DFT results

- orthorhombic Re$_{6}$Ta$_{5}$Si (Cmmm): PET-MAD-S 1.6 (machine-learned potential) bulk modulus 209 GPa